Calculated properties

- Nb6FeSn2 (P-62m, #189): r2SCAN average volume per atom 18.2 Å^3/atom
- Cs3ReO5 (Cmcm): r2SCAN average net Bader charge per Cs atom 0.87 e, average net Bader charge per Re atom 2.96 e, average net Bader charge per O atom -1.12 e
- BaYCuTe3 (Cmcm, #63), interstitial hydrogen, growth conditions giving the lowest defect formation energy: r2SCAN+rVV10 with HSE06 band edges formation energy for EF in the middle of the band gap 1.89 eV
- cubic Cu(111)/cubic TiRe(100) interface, fit 3: r2SCAN+rVV10 ideal work of separation 4.15 J/m2, shortest distance across the interface 2.53 Å, ΔΦ (Cu relative to TiRe) 0.269 eV
- Pd5InP (P4/mmm): r2SCAN C11 235 GPa, C12 170 GPa, C13 118 GPa, C33 262 GPa, C44 54.1 GPa, C66 104 GPa
- ZnP4 (P41212): r2SCAN electron effective mass for density of states calculations 2.9 m_e, effective DOS Nc (T = 300 K) 1.2e+20 cm^-3, gap to the next-higher conduction band 0.00 eV, mh* 1.0 m_e, hole density-of-states effective mass 4.0 m_e, valence band effective density of states Nv at 300 K 2e+20 cm^-3
- reidite (ZrSiO4), 600 K: r2SCAN median heat-carrier MFP 21 nm, median heat-carrier speed 4.3 km/s, median τph (heat carriers) 4.0 ps
- BaCuMgSe3 (Cmcm, #63): r2SCAN NN Cu–Se separation 2.41 Å, NN Mg–Se separation 2.72 Å, NN Ba–Se separation 3.31 Å
- HfSn3S3Se5 (P3m1, #156): SevenNet-0+D3(BJ) (machine-learned potential) (remark: without LO-TO splitting) maximum zone-center phonon frequency (no LO-TO splitting) 292 1/cm
- C6H14O9 (C2/c, #15): r2SCAN+rVV10 2p orbital population per C atom (occupied states) 2.7, occupied C 2p band center relative to the valence band maximum -4.20 eV, 1s orbital population per H atom (occupied states) 0.5, occupied H 1s band center relative to the valence band maximum -4.97 eV, 2p orbital population per O atom (occupied states) 4.4, occupied O 2p band center relative to the valence band maximum -3.68 eV
- Ca3Pm3Tl2ON (P4mm, #99): r2SCAN+rVV10 (remark: 4f moments left out) net magnetic moment μ 0.00 μ_B/atom
- (100)-oriented TaGe surface (P213, #198): PBEsol electron work function 4.22 eV